Compound	Space group	Method	Remark	Result
tetragonal RbNi₄As₃	P4/mmm, #123	DFT-r2SCAN	-	ε″ (interband, 3 eV) 6.9; ε″ (interband, 5 eV) 6.3
orthorhombic Al₂In₂N₂PAs	Pmm2, #25	MACE-MPA-0 (machine-learned potential)	doubtful: it relaxed to a cell whose proportions differ from the given one's by over 8%	frequency of the lowest Γ-point optical mode (negative values denote imaginary frequencies) 66.80 cm⁻¹